Calculated properties

Formula	Space group	Case	Functional	Result
MgB2H2F6	P-3, #147	gap: HSE06, wavelength: 589, thickness: 500	r²SCAN with independent particles and HSE06's gap	ε_∞ (IPA) 1.81
CdLuCCl	P-3m1, #164	gap: own, wavelength: 589, thickness: 500	r²SCAN+rVV10 with independent particles and r²SCAN+rVV10's gap	ε_∞ (IPA) 7.84
Nb2KCl11	P-1, #2	-	r²SCAN+rVV10 with independent particles and HSE06's gap	ε_∞ (IPA) 4.20; Abbe number V_d 10.6; variation of the optical absorption onset with polarisation 0.07 eV; theoretical maximum solar cell efficiency for a film 500 nm thick 1.5 %; absorption coefficient at 589 nm 0.00 per μm
AgSiF5	I-4, #82	-	an independent-particle absorption spectrum (r²SCAN+rVV10, shifted to HSE06's gap)	ε_∞ (IPA) 2.16; Abbe number V_d 85.9; variation of the optical absorption onset with polarisation 0.68 eV; calculated absorption onset relative to the band gap 0.97 eV